{"formula": "CsRbGa2Cl8", "sg": "R-3", "xc": "r²SCAN+rVV10", "hole effective mass in the ab plane [m_e]": 10, "m_h* along c [m_e]": 8.3}
{"formula": "marcasite-type P2Ru", "sg": "Pnnm, orthorhombic", "xc": "r2SCAN", "hole effective mass along the b axis [m_e]": 0.31, "m_h* along c [m_e]": 0.37, "hole effective mass along the a axis [m_e]": 0.38}